Calculated properties

MgSc2WTe6 (space group P1, triclinic) by r2SCAN+rVV10 → net magnetic moment per formula unit 0.00 μB
SrPdP (space group P63/mmc, hexagonal) by r2SCAN+rVV10 → net moment per formula unit 0.00 μB
BaRhNbO6 (space group C2) by r2SCAN meta-GGA → magnetic moment per formula unit 0.00 μB
WAlGe (space group P3212, trigonal) by GGA-PBEsol → total spin moment 0.00 μB/formula unit
K2ZrO3 (space group Cmc21, orthorhombic) by r2SCAN meta-GGA → total magnetic moment 0.00 μB per formula unit
FeCuNi3 (space group Imm2, orthorhombic) by r2SCAN meta-GGA (remark: another spin order may be lower) → net moment 4.81 μB per formula unit
K2Cu2TiSe4 (space group P222) by r2SCAN meta-GGA → net moment 0.00 μB per formula unit
Ba2GeP2 (space group P21/c) by r2SCAN meta-GGA → net magnetic moment 0.00 μB/formula unit
IrSi3 (space group P63mc) by PBE+D3 → net magnetic moment 0.00 μB per formula unit
GdMgAlO4 (space group Pnma) by r2SCAN meta-GGA (remark: the magnetic order is undecided) → net magnetic moment 0.00 μB/formula unit
GaTaN2 (space group R3m, rhombohedral) by HSE06 hybrid DFT → net moment per formula unit 0.00 μB
Ba2HfSnO6 (space group Fm-3m, cubic) by r2SCAN meta-GGA → total magnetic moment per formula unit 0.00 μB
PdPtNi6 (space group Pmm2, orthorhombic) by DFT-LDA (remark: another spin order may be lower) → net magnetic moment 4.44 μB per formula unit
InCl (space group P4/nmm, tetragonal) by r2SCAN+rVV10 → total magnetic moment per formula unit 0.00 μB
La4Sn2As (space group I-42d) by r2SCAN meta-GGA → magnetic moment 0.70 μB/formula unit
NaMoP2O7 (space group P21/c) by r2SCAN+U → total magnetic moment 0.00 μB/formula unit